DFT results

| Crystal | Symmetry | Method | Result |
|---|---|---|---|
| MoO3 | Cmcm, no. 63 | r²SCAN+rVV10 | unit-cell volume (16 atoms) 226.1 Å³; volume per atom 14.13 Å³ |
| ReB2-type RuB2 | P6_3/mmc, no. 194 | LDA | unit-cell volume (Z = 2) 51.77 Å³ |
| GaAlSb2 | P3m1, no. 156 | MACE-MPA-0 (machine-learned potential) | volume of the unit cell (12 atoms) 358.0 Å³; volume per atom 29.83 Å³ |
| Rh3Te8 | R-3, no. 148 | GGA-PBE | unit cell volume (hexagonal axes, Z = 3) 830.3 Å³ |
| Ti5Ir | P4/mmm, no. 123 | r²SCAN | unit cell volume 98.17 Å³; number of atoms in the cell 6; volume per atom 16.36 Å³ |
| VN | P6_3/mmc, no. 194 | GGA-PBE | cell volume V (4 atoms) 34.65 Å³; volume per atom 8.663 Å³ |
| Cs2Li3CuTe3 | C2/m | HSE06+D3 | unit cell volume 972.0 Å³; number of atoms in the cell 36; volume per atom 27.00 Å³ |
| In3GaSe4 | P3m1 | PET-OMat-S+D3(BJ) (machine-learned potential) | unit cell volume (8 atoms) 225.6 Å³ |
| Zn5In2S8 | I-4m2, no. 119 | r²SCAN | unit cell volume (Z = 2) 648.4 Å³ |
| Cs3Sn2PbI9 | P-3m1, no. 164 | r²SCAN | unit cell volume (Z = 1) 736.0 Å³; volume per atom 49.07 Å³ |
| LiBaScSb2 | I-4m2, no. 119 | r²SCAN0 | conventional cell volume 302.7 Å³; number of formula units Z 2 |
| epsilon-Cu3Sn | Pmmn | r²SCAN | cell volume V (Z = 2) 112.5 Å³ |
| Rb3CrF7 | P4/mbm, no. 127 | r²SCAN+U | unit cell volume (22 atoms) 378.4 Å³ |
| Bi2Sr2CdCu2O8 | I4/mmm, no. 139 | PBE+D3(BJ) | volume of the conventional unit cell (Z = 2) 431.4 Å³; volume per atom 14.38 Å³ |
| ZrNbP | Pnma, no. 62 | GGA-PBEsol | unit-cell volume (12 atoms) 199.3 Å³ |
| La3IrO7 | Cmcm, no. 63 | r²SCAN | unit cell volume 638.4 Å³; number of atoms in the cell 44; volume per atom 14.51 Å³ |
| KZn4Sb3O12 | R3, no. 146 | HSE06 | volume of the unit cell (hexagonal axes) 755.4 Å³; number of formula units Z 3; volume per atom 12.59 Å³ |
| IrPt3Si8 | Pm-3m | vdW-DF2 | conventional cell volume (12 atoms) 211.8 Å³ |
| Eu3MgPt4 | P4/mmm, no. 123 | GGA-PBEsol | volume of the conventional unit cell 161.4 Å³; number of formula units Z 1; volume per atom 20.17 Å³ |
| Al3GaP3Sb | Amm2, no. 38 | GFN1-xTB (tight binding) | conventional cell volume 359.7 Å³; number of formula units Z 2 |
| Heusler MnPd2Sb | Fm-3m, no. 225 | SevenNet-l3i5 (machine-learned potential) | conventional cell volume (16 atoms) 271.1 Å³; volume per atom 16.94 Å³ |
| argyrodite Li6PS5Cl | - | HSE06 | conventional cell volume (Z = 4) 1061 Å³ |
| Ga5P2As2Sb | R3m, no. 160 | r²SCAN | unit-cell volume (hexagonal axes) 686.6 Å³; number of formula units Z 3 |
| V4AlMo3 | Fmmm | r²SCAN+rVV10 | conventional cell volume 455.2 Å³; number of formula units Z 4; volume per atom 14.23 Å³ |